DFT results

Formula & Space group & Method & Result \\
\hline
ordered Hf$_{0.5}$Zr$_{0.5}$N & No. 187 & PET-MAD-S 1.6 (machine-learned potential) & unit-cell volume 47.08 Å³; number of atoms in the cell 4 \\
moissanite-6H (carborundum) & - & SevenNet-l3i5 (machine-learned potential) & conventional cell volume (Z = 6) 125.9 Å³; volume per atom 10.49 Å³ \\
Ba2Pd4InBi3 & P-4m2 & r2SCAN+rVV10 & unit-cell volume (10 atoms) 255.0 Å³ \\
Ba2IrCu & R3m & PBEsol & conventional cell volume (hexagonal axes) 401.8 Å³; number of atoms in the cell 12 \\
Fe$_{13}$Mn$_{3}$ & No. 123 & PET-OMat-S (machine-learned potential) & unit-cell volume (16 atoms) 180.0 Å³ \\
Mo$_{2}$Ir$_{3}$Ni$_{3}$ & No. 187 & r²SCAN & cell volume V 106.0 Å³; number of atoms in the cell 8 \\
Sc$_{3}$MgO & No. 156 & r²SCAN & volume of the unit cell 94.55 Å³; number of formula units Z 1 \\
SnGeO$_{2}$ & No. 107 & r2SCAN+rVV10 & cell volume 493.9 Å³; number of formula units Z 8; volume per atom 15.43 Å³ \\
ordered Cd$_{0.5}$Hg$_{0.5}$S & No. 115 & PET-OMAD-S (machine-learned potential) & conventional cell volume (4 atoms) 100.0 Å³ \\
Ba$_{3}$SiI$_{2}$ & No. 70 & r²SCAN & volume of the unit cell (96 atoms) 4283 Å³ \\
Sc$_2$NaAsS$_2$ & #166 & r²SCAN & unit cell volume (hexagonal axes, 18 atoms) 370.6 Å³ \\
xenotime yttrium orthophosphate & No. 141 & PET-OMAD-S (machine-learned potential) & cell volume V 285.2 Å³; number of formula units Z 4 \\
tantalum(III) chloride & No. 12 & r2SCAN-L & conventional cell volume 386.6 Å³; number of formula units Z 4; volume per atom 24.16 Å³ \\
ZrTc3 & Fm-3m & PBEsol & cell volume (Z = 4) 247.7 Å³ \\
Ag$_{2}$Pb$_{3}$Bi & No. 42 & r²SCAN & unit cell volume (Z = 4) 633.1 Å³ \\
Ba2PdGe3 & Fmmm & PBEsol & volume of the conventional unit cell 1260 Å³; number of atoms in the cell 48 \\
Cu$_{8}$Zn$_{2}$GaGe & No. 2 & MACE-MPA-0 (machine-learned potential) & conventional cell volume 154.7 Å³; number of formula units Z 1 \\
CaFe2Sb2(PO4)6 & R-3 & r2SCAN+U & cell volume (hexagonal axes) 1331 Å³; number of atoms in the cell 105 \\
LaPd$_{4}$CuIn$_{2}$ & No. 166 & r²SCAN & unit cell volume (hexagonal axes) 455.5 Å³; number of formula units Z 3 \\
LaPt$_{5}$ & No. 191 & PBEsol & cell volume (6 atoms) 109.6 Å³ \\
Nb$_{2}$VMo & No. 225 & MACE-MPA-0 (machine-learned potential) & volume of the conventional unit cell (Z = 4) 264.1 Å³ \\
GaAlN$_{2}$ & No. 156 & PBEsol & unit-cell volume 87.32 Å³; number of formula units Z 2 \\
ScTiVO4 & P4322 & r2SCAN+U & cell volume V 326.2 Å³; number of formula units Z 4; volume per atom 11.65 Å³ \\
Ga$_{2}$NAs & No. 156 & PET-OMAD-S (machine-learned potential) & unit-cell volume (Z = 1) 66.65 Å³; volume per atom 16.66 Å³ \\
LaIrIn & No. 189 & r²SCAN & unit cell volume 209.4 Å³; number of formula units Z 3 \\
FePd6Sb & P4/mmm & r²SCAN & unit cell volume (8 atoms) 122.5 Å³ \\
LaLuAl$_{2}$O$_{6}$ & No. 164 & PBEsol & volume of the conventional unit cell 123.0 Å³; number of atoms in the cell 10; volume per atom 12.30 Å³ \\
CoFe & No. 12 & EAM (force field) & unit-cell volume 181.7 Å³; number of formula units Z 8 \\
Ca$_{2}$Co$_{3}$Au & No. 166 & CHGNet 0.3.0 (machine-learned potential) & unit cell volume (hexagonal axes) 309.1 Å³; number of atoms in the cell 18 \\
AgCd2GaS2Se2 & Cm & r²SCAN & unit cell volume (16 atoms) 401.8 Å³ \\
V$_{3}$Mo$_{2}$Mn & No. 65 & r²SCAN & volume of the unit cell (Z = 4) 334.3 Å³; volume per atom 13.93 Å³ \\
TaPt3 & Pm-3m & r²SCAN & unit cell volume 62.56 Å³; number of formula units Z 1 \\